Simulation summary

LDA gives the vanadium germanide VGe2 in I4/mmm a volume of the unit cell of 83.70 Å³ and a number of formula units Z of 2.
r²SCAN predicts that intermetallic CaIn in Pm-3m has a cell volume (2 atoms) of 56.58 Å³.
PBE+U gives the sodium titanium nickel oxide NaTi4Ni3O12 in Im-3 a volume of the conventional unit cell (40 atoms) of 414.8 Å³.
r²SCAN gives intermetallic MgPt5Ag2 in I4/mmm a volume of the conventional unit cell (16 atoms) of 250.9 Å³ and a volume per atom of 15.68 Å³.
r²SCAN+rVV10 predicts that Bi2Sn2Te5 in P-3m1 has a volume of the conventional unit cell (Z = 1) of 306.9 Å³.
PBEsol gives the strontium lanthanum tantalum selenide Sr2LaTaSe6 in R-3 a conventional cell volume (hexagonal axes, 30 atoms) of 874.0 Å³ and a volume per atom of 29.13 Å³.
PBE gives In4Sb3As in Cm a unit cell volume (16 atoms) of 555.9 Å³.
SevenNet-0 (machine-learned potential) gives the cadmium beryllium sulfide CdBe6S7 in R3m a unit cell volume (hexagonal axes) of 662.1 Å³, a number of formula units Z of 3 and a volume per atom of 15.76 Å³.
rev-vdW-DF2 predicts that the magnesium palladium sulfide MgPd3S6 in C2/m has a cell volume V (20 atoms) of 365.4 Å³ and a volume per atom of 18.27 Å³.
PBEsol gives Ta4VW in P4mm a unit-cell volume of 99.43 Å³ and a number of formula units Z of 1.
BEEF-vdW predicts that FeAl3 in P42/mnm has a volume of the conventional unit cell of 249.7 Å³, a number of formula units Z of 4 and a volume per atom of 15.61 Å³.
r²SCAN predicts that the cobalt tin sulfide Co2SnS4 in I-42m has a cell volume (Z = 2) of 301.6 Å³.
PET-OMAD-S (machine-learned potential) predicts that the hafnium zirconium vanadium nitride Hf3Zr2VN6 in P3m1 has a unit cell volume of 131.8 Å³, a number of formula units Z of 1 and a volume per atom of 10.98 Å³.
r²SCAN+rVV10 predicts that KNaAs3 in Fmmm has a unit-cell volume (40 atoms) of 1078 Å³.
r²SCAN gives CaHf(BO3)2 in R-3 a unit cell volume (hexagonal axes) of 336.3 Å³, a number of atoms in the cell of 30 and a volume per atom of 11.21 Å³.
SG4 gives intermetallic Sc2Pt3Zn in P-3m1 a volume of the unit cell of 97.16 Å³, a number of formula units Z of 1 and a volume per atom of 16.19 Å³.
PBEsol predicts that intermetallic TaPtGa in F-43m has a unit cell volume (Z = 4) of 215.3 Å³.
r²SCAN predicts that Ti6Cr6Ge5Sb in P-62m has a unit cell volume of 281.5 Å³ and a number of formula units Z of 1.
r²SCAN gives V4C3N in Pm-3m a cell volume of 71.12 Å³ and a number of formula units Z of 1.
SevenNet-l3i5 (machine-learned potential) gives HfZr2TiN2 in Amm2 a unit cell volume (12 atoms) of 182.3 Å³ and a volume per atom of 15.19 Å³.
r²SCAN predicts that intermetallic MgScRh in I4mm has a volume of the conventional unit cell (Z = 2) of 110.6 Å³ and a volume per atom of 18.44 Å³.
PBEsol predicts that the barium niobium oxide BaNb2O6 in C2/m has a cell volume of 278.2 Å³ and a number of atoms in the cell of 18.
PBEsol predicts that intermetallic Y2Cu3AlGa in Cm has a volume of the unit cell (Z = 2) of 245.2 Å³.
r²SCAN+D4 gives As4Te6 in I-4 a unit-cell volume of 689.4 Å³ and a number of atoms in the cell of 20.